DFT results

Q: What does hybrid DFT (HSE06) give for the (001) face of yttrium scandium nitride YScN2 (P4/mmm) (YN termination above ScN, from the bulk band edges)?
A: The surface electron affinity χ is 2.0 eV.

Q: What does DFT (r2SCAN) give for the Pd-Au-Ga compound PdAu2Ga8 (C2/m)?
A: The Pd-site V_zz is -1.25 ×10²¹ V/m², the absolute value of eQV_zz/h at the palladium nucleus is 19.9 MHz and the highest ν_NQR(Pd) is 5.91 MHz.

Q: What does GFN1-xTB (tight binding) give for ordered In0.2Ga0.8P0.6As0.4 (R3m)?
A: The polycrystalline shear modulus in the Voigt-Reuss-Hill approximation is 32.23 GPa, the Young's modulus (Voigt–Reuss–Hill average) is 83.16 GPa, the elastic constant C11 is 113.6 GPa, the elastic constant C12 is 44.03 GPa, the elastic constant C13 is 37.83 GPa and the elastic constant C33 is 127.7 GPa.

Task: estimate the r2SCAN+rVV10 result for Si0.67Zr0.17Al0.09Mg0.07O1.191N0.463 glass (remark: a learned potential made the glass).
Answer: volumetric mass density 3.23 g/cc

Q: What does r2SCAN shifted to the HSE06 gap give for AuInGeSe3 (Cmcm)?
A: The calculated energy difference ΔE (absorption onset minus band gap) is 0.62 eV, the E_onset (direct absorption, α = 10/μm) is 2.06 eV, the direct optical absorption coefficient α at λ = 589 nm is 16 per μm and the ideal solar cell efficiency for a 0.5 μm thick absorber with direct absorption only is 20.2 %.

Q: What does r2SCAN+U give for the cesium silver uranium bromide Cs3Ag2UBr9 (P-3m1)?
A: The energy above hull (E_hull) is 27 meV/atom and the crystal density is 4.76 g/cc.

Q: What does hybrid DFT (HSE06) give for the barium terbium niobium oxide Ba2TbNbO6 (I4/m) (remark: 4f levels left out)?
A: The calculated direct band gap is 4.65 eV.

Task: estimate the DFT (r2SCAN) result for the lithium silver strontium fluoride Li4Ag3SrF12 (Im-3).
Answer: conduction-band density-of-states effective mass 49 m0, N_c at 300 K 8.6e+21 per cm³, CB1–CB2 separation within the CBM spin channel 0.00 eV, energy of the opposite-spin conduction band minimum above the CBM 3.59 eV, ΔE to next VB (same spin) 0.00 eV and absolute energy difference between the majority- and minority-spin VBMs 0.50 eV

Q: What does DFT (r2SCAN) give for the barium magnesium gold germanide BaMg2AuGe (I4mm)?
A: The DOS at E_F is 0.39 per eV per atom.

Q: What does SevenNet-0 (machine-learned potential) give for ordered Ag2ZnSn0.5Si0.5O4 (P1)?
A: The enthalpy of formation is -1.2 eV atom⁻¹.

In experiments on MgFe2O4 (Fd-3m), the magnetic anisotropy constant is -0.0025 MJ/m³.
Q: What does r2SCAN+SOC give for magnesium ferrite (P4_122)?
A: The magnetocrystalline anisotropy coefficient is 0.10 MJ/m³.

Q: What does DFT (r2SCAN) give for the titanium aluminum silicide Ti2AlSi3 (Amm2)?
A: The intraband plasma frequency is 3.29 eV, the root-mean-square Fermi velocity is 4.31 ×10⁵ m/s, the product of resistivity and mean free path is 22.2 ×10⁻¹⁶ Ω m², the minimum plasma energy ħω_p is 2.61 eV, the ħω_p (max) is 4.20 eV and the ρλ product along the best axis is 15.2 ×10⁻¹⁶ Ω m².

As measured, the interface of Si with SrTiO3 has a valence band offset of 2 eV (Si's edge is the higher, film, epitaxial SrTiO3 on n-type Si(001), XPS) and a conduction band offset of 0 eV (in size, photoemission).
Task: estimate the r2SCAN+rVV10 with HSE06 band edges result for Pm-3m SrTiO3 (100) on top of Fd-3m Si (100), coincidence cell 4.
Answer: valence band offset (SrTiO3 relative to Si) -3.03 eV and conduction band offset (SrTiO3 relative to Si) -0.806 eV

Task: estimate the DFT (LDA) result for the β-silver gallium oxide (100) surface (8.2 Å thick film) (remark: doubtful: it includes the strain energy of another functional's geometry).
Answer: surface formation energy 1.1 J m-2

Task: estimate the HSE06+SOC result for electrons in Pb2Ti3O8 (C2/m).
Answer: Seebeck coefficient at 300 K and a carrier concentration of 1e+18 cm⁻³ -536 μV/K, Seebeck coefficient at 300 K and a carrier concentration of 1e+19 cm⁻³ -340 μV/K, Seebeck coefficient at 300 K and a carrier concentration of 1e+20 cm⁻³ -160 μV/K and Seebeck coefficient at 300 K and a carrier concentration of 1e+21 cm⁻³ -67 μV/K

Q: What does DFT (r2SCAN) give for the titanium vanadium iron carbide Ti2V4Fe3C3 (C2/c)?
A: The calculated energy band gap is 0.0 eV.

Q: What does DFT (r2SCAN) give for He at an interstitial site in ordered Ga0.75Al0.25N (Pmn2_1)?
A: The binding energy of an extra helium atom to the host lattice is -1.87 eV, the excess volume of the cell with one added He atom over the pristine cell is 3.1 Å³ and the change in the cell's net magnetic moment due to a single helium interstitial is 0.00 μB.

Q: What does r2SCAN with HSE06 band edges give for an In vacancy in ordered AgIn0.5Ga0.5S2 (I-4) (remark: further charges may be stable)?
A: The E(3+/2+) - E_VBM is 0.04 eV, the E_CBM - E(3+/2+) is 1.79 eV, the E(2+/1+) - E_VBM is 0.15 eV, the E_CBM - E(2+/1+) is 1.68 eV, the E(2-/3-) - E_VBM is 1.54 eV and the E_CBM - E(2-/3-) is 0.29 eV.

Task: estimate the r2SCAN+U result for CoFeO(BO3) warwickite (Pnma).
Answer: Co-site V_zz 9.76 ×10²¹ V/m², Co-site field-gradient asymmetry parameter 0.24, absolute value of eQV_zz/h at the cobalt nucleus 99.1 MHz, highest ν_NQR(Co) 21.1 MHz, Fe-site V_zz 4.76 ×10²¹ V/m² and Fe-site field-gradient asymmetry parameter 0.35

Q: What does DFT (r2SCAN) give for Zr2CrSi2 (C2/m)?
A: The G is 92.7 GPa, the Young's modulus is 227 GPa, the Poisson's ratio ν is 0.23, the crystal density is 5.66 g/cc, the B is 138 GPa and the universal elastic anisotropy index is 0.23.

Task: estimate the r2SCAN+rVV10 result for the cesium rubidium gold chloride CsRbAuCl (R3m).
Answer: Cs-site V_zz -2.89 ×10²¹ V/m², Cs-site field-gradient asymmetry parameter 0.00, absolute value of eQV_zz/h at the cesium nucleus 0.240 MHz, highest ν_NQR(Cs) 0.051 MHz, Rb-site V_zz 0.56 ×10²¹ V/m² and Rb-site field-gradient asymmetry parameter 0.00

Q: What does DFT (PBEsol) give for Ag2HgBr2I2 (P1) (under biaxial strain of -0.75% in the (010) plane)?
A: The energy relative to the unstrained structure is 0.209 meV/atom and the ⟨σ_∥⟩ (tension positive) is -0.133 GPa.

Task: estimate the DFT (r2SCAN) result for barium zincate (P3_121) (300 K).
Answer: a-axis lattice thermal conductivity 2.7 W/m·K, lattice thermal conductivity along the b axis 2.7 W/m·K and c-axis lattice thermal conductivity 3.1 W/m·K

Q: What does DFT (r2SCAN) give for MoSi (P4/nmm)?
A: The G is 158 GPa and the Young's modulus is 388 GPa.